NiTiSi<sub>2</sub> in Pmn2<sub>1</sub> by PBEsol => volume of the unit cell (Z = 2) 101.9 Å³
Zn<sub>5</sub>SeTe<sub>4</sub> in R3m by r2SCAN => volume of the conventional unit cell (hexagonal axes, 30 atoms) 820.9 Å³, volume per atom 27.36 Å³
KYbW2O8 in C2/c by MS2 => volume of the conventional unit cell 619.2 Å³, number of atoms in the cell 48, volume per atom 12.90 Å³
AgCa<sub>2</sub>N in Cmcm by r2SCAN => unit cell volume 322.7 Å³, number of formula units Z 4
TaScO<sub>4</sub> in Cmc2<sub>1</sub> by PBE => cell volume 308.9 Å³, number of atoms in the cell 24
KTlTeSe4 in Cm by r2SCAN => unit-cell volume (14 atoms) 427.3 Å³
RhCo4RuMoTa in Amm2, #38 by HSE06 => unit cell volume (Z = 2) 195.3 Å³, volume per atom 12.21 Å³
Ba<sub>2</sub>Ge in Fm-3m by HSE06 => unit cell volume 517.3 Å³, number of formula units Z 4
La4Pd2Cu5 in P2/m by r2SCAN => unit cell volume 245.0 Å³, number of formula units Z 1
Ga<sub>2</sub>Ni<sub>4</sub>LuLa in P-6m2 by PBEsol => conventional cell volume (8 atoms) 130.7 Å³
Pb<sub>3</sub>Au<sub>8</sub>Ge in P-4m2 by PBEsol => cell volume V (Z = 1) 245.9 Å³
Lu3Mn2Si3 in Cmcm by PBE => unit cell volume (Z = 4) 577.6 Å³
MgGd<sub>2</sub>Te<sub>4</sub> in P-3m1 by r2SCAN => conventional cell volume 504.7 Å³, number of atoms in the cell 14, volume per atom 36.05 Å³
antiperovskite Mn3PtN in Pm-3m by r2SCAN (remark: not the ground state) => volume of the unit cell (Z = 1) 62.89 Å³, volume per atom 12.58 Å³
AgCu<sub>3</sub>LuMg in R3m by r²SCAN+SOC => volume of the unit cell (hexagonal axes) 288.5 Å³, number of formula units Z 3
TaBa<sub>2</sub>ScO<sub>6</sub> in Amm2 by PBEsol => volume of the conventional unit cell (20 atoms) 276.0 Å³